Calculated properties

rVV10 run on ZrWSe₄ (P3m1, #156) finished: unit-cell volume (Z = 1) = 142.8 Å³, volume per atom = 23.80 Å³
r2SCAN+rVV10 run on C₁₈H₄₈Si₄Sn (R3, #146) finished: unit-cell volume (hexagonal axes, Z = 3) = 1955 Å³, volume per atom = 9.180 Å³